Calculated properties

## monoclinic copper nickel oxide (Cu2NiO2) [C2/c, monoclinic]
r2SCAN+U results
first moment of the normalized copper partial phonon density of states: 162 cm⁻¹
first moment of the normalized nickel partial phonon density of states: 206 cm⁻¹
first moment of the normalized oxygen partial phonon density of states: 477 cm⁻¹

## monoclinic HfTeS [C2/m, monoclinic]
r2SCAN+rVV10 results
C46: 0.1 GPa